First-principles data

formula  symmetry  system  functional  result
Bi₂FeSbO₈(0 0 1) surface  Cmmm  outermost layer half a plane of FeO₂, subsurface Bi  DFT (r2SCAN)  surface energy γ 0.40 J/m²
La₂Au₇Al₃  P2/m  -  DFT (r2SCAN)  (ρλ)_max (worst transport axis) 17.0 ×10⁻¹⁶ Ω m²
Sr₂SnMoO₆(0 1 1) surface  P2₁/c  outermost layer O, subsurface SrO₂, SrO₂, O and 2 Mo and, on the other side, outermost layer 2 Sn, subsurface O  DFT (r2SCAN)  average surface formation energy 0.42 J/m²; mean tensile surface stress averaged over in-plane directions 0.7 N/m
B₂Al₂P₃Sb  R3m  -  PET-MAD-S 1.6 (machine-learned potential)  V/N 17.5 Å^3/atom
ThFe4P2  Pnnm  -  DFT (r2SCAN)  average Bader volume of Th 20.1 Å³; average Bader volume of Fe 11.7 Å³; average Bader volume of P 17.3 Å³
ZnSeF  C2  +2.4% biaxial strain in the (001) plane  hybrid DFT (HSE06)  min. optical phonon freq. at Γ (imag. as negative) 62.71 cm^-1
γ-BiB3O6  P21/c  Bi vacancy  r2SCAN with HSE06 band edges  zero-phonon transition energy for electron capture by the q = -2 defect 2.97 eV; E_rel (e⁻ capture at q = -2) 1.38 eV; mean phonon energy of the q → q − 1 electron-capture transition with q = -2 109 meV; classical nonradiative multiphonon (NMP) barrier for electron capture in charge state -2 0.46 eV; emission maximum assuming radiative electron capture by a center of charge -2 1.60 eV; full width at half maximum of the emission band at 300 K for electron capture at charge -2 0.93 eV
C₁₆H₁₆BFeP  P-1  -  r2SCAN+rVV10  main component Vzz of the EFG tensor at Fe 9.42 ×10²¹ V/m²; quadrupole asymmetry parameter for iron 0.13; main component Vzz of the EFG tensor at B 1.18 ×10²¹ V/m²; quadrupole asymmetry parameter for boron 0.05; magnitude of the B quadrupole coupling constant 1.16 MHz; max. NQR freq. (B) 0.581 MHz
amorphous Si₁₆As₁₃Se₇₁  -  -  a learned potential  dens. 3.641 g/cm^3; atomic number density ρ0 31.186 atoms/nm³; average number of nearest neighbors per atom 2.450
β-potassium tetrahydroborate  -  Si substitutional on B (Si_B)  DD-RSH-CAM  transition level ε(+/0) measured from the VBM 6.98 eV; transition level ε(+/0) measured down from the CBM 3.02 eV; transition level ε(0/−) measured from the VBM 7.29 eV; transition level ε(0/−) measured down from the CBM 2.71 eV
cubic RbI (110)/monoclinic Zn₃Mo₂O₉ (001) interface  -  -  r2SCAN+rVV10 with HSE06 band edges  band offset VBM(film) − VBM(substrate) 0.917 eV; band offset CBM(film) − CBM(substrate) 1.12 eV
La5FeRe3O16  P-1  -  r2SCAN+U  C11 234 GPa; C12 120 GPa; C13 119 GPa; C22 232 GPa; C23 116 GPa; C33 190 GPa
La₂NICl₂  C2/m  -  r2SCAN+rVV10  formation energy from the elements -2.33 eV per atom
Fe7SnN2  P4/mmm  -  DFT (r2SCAN)  iron 3d occupation number per atom 6.7; occupied Fe 3d band center relative to the Fermi level -2.95 eV; tin 5s occupation number per atom 1.6; occupied Sn 5s band center relative to the Fermi level -8.48 eV; tin 5p occupation number per atom 3.1; occupied Sn 5p band center relative to the Fermi level -4.36 eV
CdO (cadmium(II) oxide)  Pm-3n  (1 1 1) surface, 3.6 Å film  N12  conduction band minimum below the vacuum level 3.97 eV
FePd₅Cu₆(0 0 1) surface  Immm  5.7 Å film  WC  density of states within about 0.2 eV of the Fermi energy 0.631 states/eV per atom; spin polarization ratio near the Fermi energy -41.08 %; highest spin magnetic moment among all atomic sites 3.219 μB
ordered Ge₀.₅Si₀.₅F₃  Fmmm  -  hybrid DFT (HSE06)  calculated lowest direct bandgap 6.37 eV; calculated E_gap with SO coupling 5.92 eV
SmRuGe  P4/nmm  -  DFT (r2SCAN)  shear elastic modulus 50 GPa; Young's modulus E 127 GPa
WPd₆Zn  P4/mmm  neutral missing Zn atom (V_Zn), 32-atom cell, from the pure elements  DFT (r2SCAN)  defect formation energy 2.14 eV
CrCoNiCuH4  Cm  -  DFT (r2SCAN)  max. atomic moment 2.52 μB; magnetization 0.00 T; magnitude of the spin polarisation of the Fermi-level density of states 0.00 %; ferromagnetic stabilization energy relative to the lowest competing magnetic order -133 meV per magnetic atom
ordered LiIn₀.₅Ga₀.₅S₂  I-4  -  optB88-vdW  calculated E_gap 2.53 eV
HfSnSi₂O₇  C2  -  hybrid DFT (HSE06)  calculated E_gap 4.16 eV
BiB₂O₄F  P3₂  Pb substitutional on Bi (Pb_Bi), in the growth that favours it most  r2SCAN with HSE06 band edges  defect formation energy at the valence band maximum (q = 0) 1.57 eV; defect formation energy at the valence band maximum (q = -1) 3.07 eV
RuRhPt₂  P4mm  -  DFT (r2SCAN)  shear elastic modulus 135 GPa; Young's modulus E 351 GPa; Poisson coefficient 0.30; crystallographic density Dx 17.1 g/cm^3; bulk modulus under hydrostatic loading 288 GPa; universal elastic anisotropy index 0.20
Li₂PbMoCl₈  P-1  -  r2SCAN+U+rVV10  ΔE to next VB (same spin) 0.09 eV
YIrP  P2₁3  -  DFT (r2SCAN)  yttrium 4d occupation number per atom 2.1; occupied Y 4d band center relative to the Fermi level -2.84 eV; iridium 5d occupation number per atom 8.0; occupied Ir 5d band center relative to the Fermi level -3.32 eV; phosphorus 3p occupation number per atom 3.6; occupied P 3p band center relative to the Fermi level -4.97 eV
TiNbSi4  C2/m  (100) surface, 13.6 Å film  DFT (PBEsol)  electron work function 4.38 eV
K₃AgMgCl₆  R-3m  -  r2SCAN+rVV10  Mg–Cl nearest-neighbor distance 2.52 Å; Ag–Cl nearest-neighbor distance 2.76 Å; K–Cl nearest-neighbor distance 3.06 Å
B3As2Sb  Imm2  -  DFT (LDA)  calculated E_gap 0.80 eV
Y₂Cu  Pnma  -  DFT (r2SCAN)  C11 75.8 GPa; C12 35.4 GPa; C13 51.0 GPa; C22 94.4 GPa; C23 37.6 GPa; C33 91.7 GPa
Y₄GaTeS₂  P2/m  -  DFT (r2SCAN)  main component Vzz of the EFG tensor at Ga 7.47 ×10²¹ V/m²; quadrupole asymmetry parameter for gallium 0.07; magnitude of the Ga quadrupole coupling constant 30.9 MHz; max. NQR freq. (Ga) 15.5 MHz; main component Vzz of the EFG tensor at Te 6.53 ×10²¹ V/m²; quadrupole asymmetry parameter for tellurium 0.05
Cu3Ni(OH)6Cl2  R-3m  at 300 K  r2SCAN+U  cubic force at classical thermal amplitudes (% of harmonic) 19; 4ph percentage of the scattering rate of heat-carrying modes 12